hexagonal SrMg2Pt3 (P6/mmm) was studied in DFT (r2SCAN), where its cell volume V (Z = 1) equals 116.5 Å³.
KCd(CO3)F (P-6c2) was studied in r²SCAN+rVV10, where its cell volume V equals 198.2 Å³, its number of atoms in the cell equals 14 and its volume per atom equals 14.16 Å³.
monoclinic Al4SeS3 (Pm) was studied in DFT (PBEsol) (remark: doubtful), where its cell volume V equals 187.7 Å³ and its number of formula units Z equals 1.
Cr2GaN (P63/mmc) was studied in DFT (r2SCAN), where its cell volume V (8 atoms) equals 93.04 Å³.